Computed values

Within PBEsol, HgZn₂Te₃ (space group I-4m2) is found to have an elastic Debye temperature θD of 186.5 K.
Within r²SCAN, LiCuMgF₆ (space group P-31c) is found to have a largest atomic magnetic moment of 1.25 μB, a μ_0M_s of 0.00 T and an energy gain of the FM state over the most stable alternative spin configuration of -6.2 meV per magnetic atom.